tetragonal Ba2GdCu3O6 (#123), gap: own, wavelength: 428, period: 117, width: 35, height: 176 by Meep, on r2SCAN+U -> extinction ratio of the wire-grid polariser at a wavelength of 428 nm 3.8 dB, wire-grid transmission for the passed polarisation at 428 nm 86 %